Calculated properties

With r2SCAN+rVV10, we obtain for the 151Eu Mössbauer spectrum of EuSn2I6 (space group R-3m) a δ(Eu) relative to EuF3 of -13.0 mm/s, a Eu quadrupole interaction eQV_zz of -0.45 mm/s, an EFG V_zz (Eu) of -0.36 ×10²¹ V/m² and a Eu quadrupolar asymmetry parameter η_Q of 0.00.